vdW-DF2 gives Ir<sub>2</sub>PtNi (Cmcm, #63) (remark: doubtful: it includes the strain energy of another functional's geometry) a total-energy difference E − E_I-4m2 of 70.18 meV atom⁻¹.